Calculated properties

## MnFeO2 in I41/amd
PBE results
cell volume: 167.6 Å³
number of atoms in the cell: 16